Calculated properties

Crystal & Symmetry & Functional & Result \\
\hline
Ga3BN2P2 & Pm & N12 & cell volume (Z = 1) 106.3 Å³; volume per atom 13.29 Å³ \\
La3Mn2S6Br & P21 & r2SCAN & volume of the conventional unit cell 585.4 Å³; number of atoms in the cell 24 \\
HfZrMo4 & F-43m & r2SCAN+D3(BJ)-ATM+SOC & unit-cell volume (24 atoms) 430.8 Å³ \\
antifluorite Rb2Se & Fm-3m & r2SCAN & volume of the unit cell 522.1 Å³; number of formula units Z 4; volume per atom 43.51 Å³ \\